{"formula": "monoclinic MnFeO3(OH)", "sg": "#3", "xc": "r²SCAN+rVV10", "largest atomic moment [μB]": 3.83, "magnetisation [T]": 0.39, "lead of parallel spins over the best other order [meV per magnetic atom]": -113}
{"formula": "hexagonal Si2CGe", "sg": "#187", "case": "under 2 GPa pressure", "xc": "DFT-HSE06", "calculated band gap [eV]": 0.00}
{"formula": "tetragonal ThAu2Si2", "sg": "#139", "xc": "DFT-r2SCAN", "plasma energy in r2SCAN [eV]": 4.29, "resistivity at 300 K of a square wire 8 nm wide in r2SCAN [μΩ cm]": 46.2, "phonon-limited resistivity at 77 K by Ziman's formula in r2SCAN [μΩ cm]": 6.21, "rise of the phonon-limited resistivity with temperature at 300 K in r2SCAN [% per K]": 0.352, "Drude lifetime of the electrons at 300 K in r2SCAN [fs]": 8.7, "ratio of the highest to the lowest resistivity by direction in r2SCAN": 1.44}
{"formula": "tetragonal Cs3Ca2H6", "sg": "#139", "xc": "DFT-PBE", "magnetic moment [μB/atom]": 0.00}